trigonal In₂AlAs₂Sb in P3m1; DFT-r2SCAN; unit cell volume (6 atoms): 171.9 Å³
rhombohedral NiCrO₃ in R3̄; DFT-r2SCAN; unit cell volume (hexagonal axes): 282.6 Å³; number of atoms in the cell: 30
hexagonal indium(III) nitride; r2SCAN+rVV10; volume of the conventional unit cell (Z = 2): 61.84 Å³
rhombohedral Co₈AlSi₄ in R3̄m; DFT-PBEsol; volume of the unit cell (hexagonal axes): 409.5 Å³; number of atoms in the cell: 39
orthorhombic CaFe₂(PO₄)₂(OH) in Pbam; r2SCAN+U; volume of the conventional unit cell (60 atoms): 663.6 Å³
orthorhombic Ba₂Tl₂O₅ in Ima2; MACE-MPA-0 (machine-learned potential); cell volume V: 682.4 Å³; number of formula units Z: 4; volume per atom: 18.95 Å³
monoclinic K₃Fe₄Cl₁₂ in Pm; r2SCAN+U+rVV10; unit cell volume (19 atoms): 454.7 Å³
monoclinic Sr₂Au₃Bi in P2₁/m; r2SCAN+rVV10; volume of the conventional unit cell (Z = 2): 312.8 Å³
monoclinic ordered InP₀.₂As₀.₈ in Cm; DFT-r2SCAN; volume of the conventional unit cell: 558.4 Å³; number of atoms in the cell: 20
LiY2RuO6 in P21/c; DFT-r2SCAN (remark: not the ground state); volume of the conventional unit cell (20 atoms): 225.0 Å³
tetragonal PdAl₂ in I4/mmm; optPBE-vdW; unit cell volume (6 atoms): 92.73 Å³; volume per atom: 15.46 Å³
tetragonal CsPbIBr₂ (cesium lead iodide dibromide) in P4/mmm; DFT (LDA); cell volume: 206.2 Å³; number of atoms in the cell: 5
orthorhombic Co₂MnS₆ in Pnnm; DFT-PBE; unit-cell volume: 251.8 Å³; number of atoms in the cell: 18; volume per atom: 13.99 Å³
rhombohedral MgSnAs₂ in R3m; DFT-PBE; volume of the unit cell (hexagonal axes): 342.9 Å³; number of formula units Z: 3
hexagonal SmMn₆Ge₆ in P6/mmm; DFT-r2SCAN; cell volume V (Z = 1): 192.0 Å³
RbZnP in P63/mmc; PET-OMat-S (machine-learned potential); conventional cell volume (Z = 2): 162.0 Å³
rhombohedral ScLiGa₂ in R3̄m; MS-PBEl; unit-cell volume (hexagonal axes): 213.2 Å³; number of atoms in the cell: 12; volume per atom: 17.77 Å³
Eu2TaO2N2 in I4/mmm; r2SCAN+rVV10; unit-cell volume (14 atoms): 198.2 Å³; volume per atom: 14.16 Å³
K3Y4Te8 in C2/m; r2SCAN+rVV10; volume of the unit cell (Z = 2): 1056 Å³
scheelite-type lithium gadolinium double tungstate in I4̄; DFT-r2SCAN; cell volume V (24 atoms): 299.5 Å³; volume per atom: 12.48 Å³
orthorhombic Hf₃RuN₄ in Cmmm; DFT (LDA) (remark: doubtful: it relaxed to a cell whose proportions differ from the given one's by over 8%); unit-cell volume: 172.2 Å³; number of formula units Z: 2; volume per atom: 10.76 Å³
tetragonal PbCd(CN₂)₂ in I4̄2d; r2SCAN+rVV10; conventional cell volume: 480.3 Å³; number of formula units Z: 4; volume per atom: 15.01 Å³
tetragonal PtZn₃ in I4/mmm; DFT-r2SCAN; cell volume V: 111.8 Å³; number of atoms in the cell: 8
rhombohedral Hf₂MoAl₃ in R3̄m; DFT-r2SCAN; conventional cell volume (hexagonal axes): 313.8 Å³; number of formula units Z: 3; volume per atom: 17.44 Å³
orthorhombic LaZn₄ in Cmcm; DFT-r2SCAN; unit cell volume (20 atoms): 387.0 Å³
LaAuGa2Al4 in P4/mmm; PBEsol+D3; unit cell volume (Z = 1): 150.7 Å³
orthorhombic Co₂Pt₂Cu in Imm2; PET-OMat-S (machine-learned potential); cell volume V (Z = 2): 131.9 Å³
rhombohedral ordered HgS₀.₅Se₀.₅ in R3m; CHGNet 0.3.0+D3(BJ) (machine-learned potential); unit cell volume (hexagonal axes): 330.0 Å³; number of atoms in the cell: 12; volume per atom: 27.50 Å³
monoclinic SrCu₂F₆ in P2₁/c; r2SCAN+rVV10; unit cell volume (36 atoms): 446.4 Å³
1T-TaSe2 in P-3m1; r2SCAN+D3(BJ); cell volume: 66.15 Å³; number of atoms in the cell: 3
monoclinic TaNbGe₄ in P2; PET-MAD-S 1.6 (machine-learned potential); volume of the unit cell: 288.6 Å³; number of formula units Z: 3
triclinic Cr₂Hf₂VReO₁₆ in P1̄; r2SCAN+rVV10; volume of the unit cell (44 atoms): 694.3 Å³